When Ti₄Si₂N₇ [P3̄m1] (double counting: fixed, kelvin: 600, wavelength: 555) is calculated with r2SCAN+DMFT at 600 K with no U on the anions and a fixed double counting, paramagnetic, from the conductivity under 0.5 eV, the DMFT plasma frequency from the optical conductivity below 0.5 eV is 3.84 eV.